According to HSE06, double perovskite Rb2NaInF6 has a volume of the conventional unit cell of 669.8 Å³, a number of atoms in the cell of 40 and a volume per atom of 16.74 Å³.
According to r2SCANh, SrMg2Bi2 in P-3m1 has a volume of the conventional unit cell of 159.9 Å³ and a number of atoms in the cell of 5.
According to r2SCAN+rVV10, Pd5SnAs2 in Immm has a volume of the conventional unit cell (16 atoms) of 267.7 Å³.
At the PBE level, Be3ZnS2Te2 in R3m shows a volume of the conventional unit cell (hexagonal axes) of 479.6 Å³ and a number of atoms in the cell of 24.
At the r2SCAN level, TiCo2Sn in P4/mmm shows a volume of the conventional unit cell (Z = 1) of 57.01 Å³.
At the PBE level, Ni2In-type Co2Ge shows a volume of the conventional unit cell (6 atoms) of 69.97 Å³.
According to r2SCAN, Ta3B4C in R-3m has a volume of the conventional unit cell (hexagonal axes, Z = 6) of 461.3 Å³.
According to SevenNet-0 (machine-learned potential), Nb4AsP3 in C2 has a volume of the conventional unit cell of 267.1 Å³, a number of formula units Z of 2 and a volume per atom of 16.70 Å³.
At the GFN1-xTB (tight binding) level, In2GaAlN4 in Pm shows a volume of the conventional unit cell of 117.6 Å³ and a number of formula units Z of 1.
At the PBEsol level, SrAgNiAs2 in I-4m2 shows a volume of the conventional unit cell (Z = 2) of 191.4 Å³.
At the r2SCAN level, Co4Pd3Pt2 in C2/m shows a volume of the conventional unit cell of 242.0 Å³, a number of formula units Z of 2 and a volume per atom of 13.45 Å³.
According to PBEsol, VAu6Cu in P4/mmm has a volume of the conventional unit cell of 131.0 Å³, a number of atoms in the cell of 8 and a volume per atom of 16.37 Å³.
At the PET-OMAD-S (machine-learned potential) level, RuNiCu in Imm2 shows a volume of the conventional unit cell of 70.68 Å³ and a number of formula units Z of 2.
At the PET-OMAD-S (machine-learned potential) level, Ti2NbCo8Al in Fmmm shows a volume of the conventional unit cell of 1106 Å³ and a number of formula units Z of 8.
According to r2SCAN, ThPtIn in P-62m has a volume of the conventional unit cell (9 atoms) of 209.5 Å³.
At the r2SCAN level, delta-LiV2O5 shows a volume of the conventional unit cell of 397.4 Å³ and a number of atoms in the cell of 32.
According to r2SCAN, Ni4Be3Si3 in P3m1 has a volume of the conventional unit cell (10 atoms) of 108.6 Å³.
According to r2SCAN, Mg2ThSiN4 in I-42m has a volume of the conventional unit cell of 195.7 Å³ and a number of atoms in the cell of 16.
At the r2SCAN+U level, SrMo4O12 in Im-3m shows a volume of the conventional unit cell of 451.9 Å³, a number of atoms in the cell of 34 and a volume per atom of 13.29 Å³.
According to r2SCAN, Cs2K7Ti4HF26 in Cm has a volume of the conventional unit cell (80 atoms) of 1375 Å³.
At the PBEsol level, Pt3Ir2Co5 in P3m1 shows a volume of the conventional unit cell (10 atoms) of 128.6 Å³.
At the r2SCAN level, CaAuAs in P63mc (remark: doubtful) shows a volume of the conventional unit cell (Z = 2) of 135.2 Å³.
According to r2SCAN, AgGeAsSe in R3m has a volume of the conventional unit cell (hexagonal axes, Z = 3) of 297.1 Å³.
According to r2SCAN, NbWC in P4/nmm has a volume of the conventional unit cell of 78.63 Å³ and a number of formula units Z of 2.
At the PET-OMat-S+D3(BJ) (machine-learned potential) level, In7NP3As3 in R3m shows a volume of the conventional unit cell (hexagonal axes, 42 atoms) of 1064 Å³.
At the PBEsol level, TaNi2P2 in P-3m1 shows a volume of the conventional unit cell (5 atoms) of 66.20 Å³.
According to HSE06, Au4MnCu in P2/m has a volume of the conventional unit cell (6 atoms) of 99.00 Å³.
According to r2SCAN, Co3Ni4Pt4 in Immm has a volume of the conventional unit cell of 276.3 Å³, a number of formula units Z of 2 and a volume per atom of 12.56 Å³.
According to r2SCAN, Sr2La2O2S3 in C2/m has a volume of the conventional unit cell (Z = 2) of 456.0 Å³.
According to HSE06, Ga4Al3Sb4As3 in Imm2 has a volume of the conventional unit cell (Z = 2) of 740.3 Å³.
At the PBE level, SnO in F-43m shows a volume of the conventional unit cell (Z = 4) of 163.2 Å³ and a volume per atom of 20.40 Å³.
According to PBE, SrAgBi in P63/mmc has a volume of the conventional unit cell of 185.6 Å³, a number of atoms in the cell of 6 and a volume per atom of 30.93 Å³.